First-principles data

Hf2ZnN (#194) was studied in HSE06, where its unit cell volume equals 125.9 Å³, its number of formula units Z equals 2 and its volume per atom equals 15.74 Å³.
Within rev-vdW-DF2, MoReTe4 (#187) is found to have a unit cell volume (6 atoms) of 152.9 Å³.
Li2O (#224) was studied in RPBE, where its unit cell volume equals 77.84 Å³ and its number of formula units Z equals 2.
YAu5 (#216) was studied in GGA-PBEsol, where its unit cell volume (24 atoms) equals 453.9 Å³.